wurtz-stannite Li₂CdGeO₄ | G0W0@r2SCAN | lifetime of electrons 15 eV above the conduction bottom by G0W0 3.19 fs
WMoO₆ (space group #38), W interstitial | HSE | transition level above valence band (+6/+5) 1.90 eV | transition level below conduction band (+6/+5) 0.83 eV
Pt₂Si(112) [I4/mmm] on SrZn₂As₂(10-11) [P-3m1] | r2SCAN+rVV10 with HSE06 band edges (remark: this method failed a lab check: a barrier's change between two metals on one substrate) | electron barrier 0.784 eV | hole barrier 0.303 eV
Sc₆Zn₂₃Si (space group #225) | r²SCAN | interband ε2 (3 eV) 18 | interband ε2 (5 eV) 8.6